Simulation summary

r2SCAN+rVV10 and PBEsol+U predicts that Zn4MnTe5 [I-4, no. 82] has a max. thickness-shear k² of 0.1 %, a maximum clamped-film piezoelectric constant e31,f of 0.04 C/m² and an energy-harvesting figure of merit FOM_max of 0.02 GPa.
r²SCAN predicts that BaNbVO6 [P3, no. 143] has a max. thickness-shear k² of 2.6 %, a maximum clamped-film piezoelectric constant e31,f of 0.69 C/m² and an energy-harvesting figure of merit FOM_max of 2.0 GPa.
r2SCAN+U and HSE06 gives SrMnTeO6 [P312] a max. thickness-shear k² of 1.4 %, a maximum clamped-film piezoelectric constant e31,f of 0.43 C/m² and an energy-harvesting figure of merit FOM_max of 1.8 GPa.
r2SCAN+rVV10 and r2SCAN predicts that Ba2Ca2BiAsO [I4mm, no. 107] has a max. thickness-shear k² of 1.2 %, a maximum clamped-film piezoelectric constant e31,f of 0.36 C/m² and an energy-harvesting figure of merit FOM_max of 0.71 GPa.
r2SCAN+U and HSE06 predicts that BaLaCrO4 [I4mm] has a max. thickness-shear k² of 5.5 %, a maximum clamped-film piezoelectric constant e31,f of 1.05 C/m² and an energy-harvesting figure of merit FOM_max of 5.0 GPa.
r²SCAN predicts that ordered Ga0.5Al0.5N [P3m1, no. 156] has a max. thickness-shear k² of 3.3 %, a maximum clamped-film piezoelectric constant e31,f of 0.74 C/m² and an energy-harvesting figure of merit FOM_max of 6.2 GPa.
r²SCAN gives TeO2 [C2, no. 5] a max. thickness-shear k² of 69.6 %, a maximum clamped-film piezoelectric constant e31,f of 1.99 C/m² and an energy-harvesting figure of merit FOM_max of 20.9 GPa.
r2SCAN+rVV10 and r2SCAN predicts that SrCaZnBi2 [Cmc2_1, no. 36] has a max. thickness-shear k² of 6.6 %, a maximum clamped-film piezoelectric constant e31,f of 0.77 C/m² and an energy-harvesting figure of merit FOM_max of 2.6 GPa.
r²SCAN predicts that ordered BeSiAs1.5P0.5 [C2, no. 5] has a max. thickness-shear k² of 0.4 %, a maximum clamped-film piezoelectric constant e31,f of 0.20 C/m² and an energy-harvesting figure of merit FOM_max of 0.4 GPa.
r²SCAN gives NaGe2N3 [Cmc21] a max. thickness-shear k² of 3.0 %, a maximum clamped-film piezoelectric constant e31,f of 0.64 C/m² and an energy-harvesting figure of merit FOM_max of 4.9 GPa.
r2SCAN+rVV10 and r2SCAN predicts that MgCd3S4 [P-43m] has a max. thickness-shear k² of 5.9 %, a maximum clamped-film piezoelectric constant e31,f of 0.38 C/m² and an energy-harvesting figure of merit FOM_max of 2.0 GPa.
r²SCAN gives GaVO4 [Pnc2, no. 30] a max. thickness-shear k² of 72.9 %, a maximum clamped-film piezoelectric constant e31,f of 7.37 C/m² and an energy-harvesting figure of merit FOM_max of 114 GPa.
r2SCAN+rVV10 and r2SCAN gives MgHg2Te3 [Cc, no. 9] a max. thickness-shear k² of 0.4 %, a maximum clamped-film piezoelectric constant e31,f of 0.14 C/m² and an energy-harvesting figure of merit FOM_max of 0.1 GPa.
r2SCAN+rVV10 and r2SCAN predicts that HfSnTe4 [Cmc2_1, no. 36] has a max. thickness-shear k² of 4.6 %, a maximum clamped-film piezoelectric constant e31,f of 0.25 C/m² and an energy-harvesting figure of merit FOM_max of 0.58 GPa.
r²SCAN predicts that Ca2ZnO3 [Cmc2_1, no. 36] has a max. thickness-shear k² of 15.1 %, a maximum clamped-film piezoelectric constant e31,f of 1.21 C/m² and an energy-harvesting figure of merit FOM_max of 10.3 GPa.
r²SCAN predicts that Bi4V2O11 [Cm, no. 8] has a max. thickness-shear k² of 13.2 %, a maximum clamped-film piezoelectric constant e31,f of 1.14 C/m² and an energy-harvesting figure of merit FOM_max of 3.6 GPa.